Calculations on MnHgCdMgO4 in #8 with PBEsol (remark: not the ground state) yield a total spin moment of 4.35 μB/formula unit.

Calculations on Y2ErAuZn2 in P-3m1 with r2SCAN (remark: another spin order may be lower) yield a total spin moment of 2.84 μB/formula unit.

With HSE06, we obtain for ZrMg6S8 in #65 a total spin moment of 0.00 μB/formula unit.

Calculations on Zn2HfMg in #139 with r2SCAN yield a total spin moment of 0.00 μB/formula unit.

Calculations on Ni3CuGe3Si in Pm with PBEsol yield a total spin moment of 0.00 μB/formula unit.

Calculations on PbFe2Sb3O8 in #40 with r2SCAN yield a total spin moment of 0.4 μB/formula unit.

With r2SCAN, we obtain for Ir4FeTa3 in #65 (remark: another spin order may be lower) a total spin moment of 2.11 μB/formula unit.

Calculations on LiGaTeO5 in P-1 with r2SCAN yield a total spin moment of 0.00 μB/formula unit.

Calculations on Ni4PdPt in #166 with WC (remark: another spin order may be lower) yield a total spin moment of 1.86 μB/formula unit.

With r2SCAN, we obtain for RuAuLaO4 in #55 a total spin moment of 0.00 μB/formula unit.

Calculations on VCa2O4 in #227 with LDA (remark: other calculations of this phase find no net moment) yield a total spin moment of 1.00 μB/formula unit.

With r2SCAN, we obtain for YCo5 in P6/mmm a total spin moment of 7.90 μB/formula unit.